Computed values

r²SCAN run on BaNi3Ga2 (P6/mmm) finished: shear modulus G = 44.8 GPa, Young's modulus of elasticity = 117 GPa, Poisson's ratio ν = 0.30, theoretical density = 7.58 g/cc, bulk modulus = 97.5 GPa, universal anisotropy factor AU = 0.08
r²SCAN run on orthorhombic intermetallic SrLaIn4 (Imm2, No. 44) finished: shear modulus G = 23.8 GPa, Young's modulus of elasticity = 61.3 GPa, Poisson's ratio ν = 0.29, theoretical density = 6.52 g/cc, bulk modulus = 47.6 GPa, universal anisotropy factor AU = 0.75
r²SCAN run on monoclinic potassium niobium sulfide KNbS2 (P21/m, No. 11) finished: shear modulus G = 40 GPa, Young's modulus of elasticity = 99 GPa
r²SCAN run on hexagonal intermetallic Hf2CoAl3 (P63/mmc, No. 194) finished: shear modulus G = 105 GPa, Young's modulus of elasticity = 252 GPa, Poisson's ratio ν = 0.19, theoretical density = 8.53 g/cc, bulk modulus = 137 GPa, universal anisotropy factor AU = 0.02